Calculated properties

## CaCTeO5 (Pbca), at 300 K
r2SCAN results
frequency below which heat is carried in 100 nm grains (50%): 50 cm-1
frequency below which heat is carried in 100 nm grains (90%): 181 cm-1

## YVS3 (Pnma), at 300 K
r2SCAN results
frequency below which heat is carried in 100 nm grains (50%): 77 cm-1
frequency below which heat is carried in 100 nm grains (90%): 205 cm-1

## TaCa₂N₃ (Cmc2₁), at 300 K
r2SCAN results
frequency below which heat is carried in 100 nm grains (50%): 87 cm-1
frequency below which heat is carried in 100 nm grains (90%): 214 cm-1

## AuSc3O6 (P-1), at 300 K
r2SCAN results
frequency below which heat is carried in 100 nm grains (50%): 96 cm-1
frequency below which heat is carried in 100 nm grains (90%): 344 cm-1

## AlCs₂P₃O₁₀ (P2₁/c), at 300 K
r2SCAN results
frequency below which heat is carried in 100 nm grains (50%): 41 cm-1
frequency below which heat is carried in 100 nm grains (90%): 326 cm-1

## CrLa₆Ge₂S₁₄ (P1), at 600 K
r2SCAN results
frequency below which heat is carried in 100 nm grains (50%): 36 cm-1
frequency below which heat is carried in 100 nm grains (90%): 83 cm-1

## IrCoAsO₆ (P3̄1c), at 300 K
r²SCAN+U results
frequency below which heat is carried in 100 nm grains (50%): 90 cm-1
frequency below which heat is carried in 100 nm grains (90%): 253 cm-1

## Ca₂Ge (dicalcium germanide) (Pnma), at 600 K
r2SCAN results
frequency below which heat is carried in 100 nm grains (50%): 59 cm-1
frequency below which heat is carried in 100 nm grains (90%): 154 cm-1

## Ca₃WO₆ (tricalcium tungstate) (R3̄), at 600 K
r2SCAN results
frequency below which heat is carried in 100 nm grains (50%): 64 cm-1
frequency below which heat is carried in 100 nm grains (90%): 209 cm-1

## AlScLa₂S₆ (P2₁/c), at 300 K
r2SCAN results
frequency below which heat is carried in 100 nm grains (50%): 57 cm-1
frequency below which heat is carried in 100 nm grains (90%): 267 cm-1

## dissakisite-(La) (CaLaMgAl₂Si₃O₁₃H), at 300 K
r2SCAN results
frequency below which heat is carried in 100 nm grains (50%): 98 cm-1
frequency below which heat is carried in 100 nm grains (90%): 429 cm-1

## NiSeO₂ (P1), at 600 K
r²SCAN+U results
frequency below which heat is carried in 100 nm grains (50%): 50 cm-1
frequency below which heat is carried in 100 nm grains (90%): 160 cm-1

## SrBa₂S₃ (P3̄m1), at 300 K
r²SCAN+rVV10 results
frequency below which heat is carried in 100 nm grains (50%): 63 cm-1
frequency below which heat is carried in 100 nm grains (90%): 132 cm-1

## Al₂GeO₄ (Ama2), at 300 K
r2SCAN results
frequency below which heat is carried in 100 nm grains (50%): 89 cm-1
frequency below which heat is carried in 100 nm grains (90%): 268 cm-1

## stranskiite (CuZn₂As₂O₈), at 600 K
r2SCAN results
frequency below which heat is carried in 100 nm grains (50%): 69 cm-1
frequency below which heat is carried in 100 nm grains (90%): 202 cm-1

## Zn₂Si₂As₃P (C2), at 600 K
r2SCAN results
frequency below which heat is carried in 100 nm grains (50%): 65 cm-1
frequency below which heat is carried in 100 nm grains (90%): 146 cm-1

## AlInBaF₆ (P3m1), at 300 K
r2SCAN results
frequency below which heat is carried in 100 nm grains (50%): 73 cm-1
frequency below which heat is carried in 100 nm grains (90%): 400 cm-1

## ZnSi₆₄ (P4̄3m), at 600 K
r2SCAN results
frequency below which heat is carried in 100 nm grains (50%): 140 cm-1
frequency below which heat is carried in 100 nm grains (90%): 306 cm-1

## Pt₂Ba₅O₉ (P321), at 600 K
r2SCAN results
frequency below which heat is carried in 100 nm grains (50%): 42 cm-1
frequency below which heat is carried in 100 nm grains (90%): 163 cm-1

## NaFePO4 (Pnma), at 300 K
r²SCAN+U results
frequency below which heat is carried in 100 nm grains (50%): 85 cm-1
frequency below which heat is carried in 100 nm grains (90%): 221 cm-1

## alpha-cadmium(II) sulfate (Pmn2₁), at 300 K
r2SCAN results
frequency below which heat is carried in 100 nm grains (50%): 72 cm-1

## ZrNiBi₂O₆ (P2₁/c), at 300 K
r²SCAN+U results
frequency below which heat is carried in 100 nm grains (50%): 77 cm-1
frequency below which heat is carried in 100 nm grains (90%): 246 cm-1